Compound; Symmetry; Case; Functional; Remark; Result
trigonal hafnium tantalum tungsten nitride (Hf₃Ta₂WN₆); No. 156; -; rSCAN; -; "optical reflectivity at a wavelength of 589 nm 40.69 %; refractive index at 589 nm 3.108; optical constant k at λ = 589 nm 2.021; refractive index at 193 nm 2.538; optical constant k at λ = 193 nm 1.574"
monoclinic SnSb₂O₆; No. 15; -; PBEsol; doubtful: two programs disagree under PBEsol; "optical reflectivity at a wavelength of 589 nm 19.24 %; refractive index at 589 nm 2.155; optical constant k at λ = 589 nm 0.849"
orthorhombic CoSbTe; No. 31; -; PBEsol; -; "optical reflectivity at a wavelength of 589 nm 55.73 %; refractive index at 589 nm 4.775; optical constant k at λ = 589 nm 3.130; refractive index at 193 nm 1.287; optical constant k at λ = 193 nm 2.255"
orthorhombic intermetallic Mo₂IrCo₅; No. 38; applied [010]–[100] shear of +2.25%; PBEsol; -; "optical reflectivity at a wavelength of 589 nm 65.96 %; refractive index at 193 nm 1.017"
In4Ga3AlAs8; P-4m2; on the lattice of In4Ga3AlSb8; r2SCAN; -; "optical reflectivity at a wavelength of 589 nm 41.04 %; refractive index at 589 nm 3.436; optical constant k at λ = 193 nm 2.064"
Ti2Rh2ZnCu; C2/m; -; r2SCAN; -; "optical reflectivity at a wavelength of 589 nm 49.94 %; optical constant k at λ = 589 nm 2.765; refractive index at 193 nm 0.927; optical constant k at λ = 193 nm 2.177"
orthorhombic lanthanum niobium zirconium oxide (La₄NbZrO₁₀); No. 38; -; PBEsol; -; "optical reflectivity at a wavelength of 589 nm 11.20 %; refractive index at 589 nm 1.987; optical constant k at λ = 589 nm 0.169; refractive index at 193 nm 2.172; optical constant k at λ = 193 nm 1.157"
Ti2TaAl3; Cmmm; -3.6% uniaxial strain along [100]; PBEsol; -; "optical reflectivity at a wavelength of 589 nm 51.77 %; refractive index at 589 nm 3.148; optical constant k at λ = 589 nm 2.984; refractive index at 193 nm 1.903; optical constant k at λ = 193 nm 2.810"
Zr2TiSe3Te3; P3m1; -; LDA; -; "optical reflectivity at a wavelength of 589 nm 42.38 %; refractive index at 589 nm 2.631; optical constant k at λ = 589 nm 2.254; refractive index at 193 nm 1.718; optical constant k at λ = 193 nm 1.718"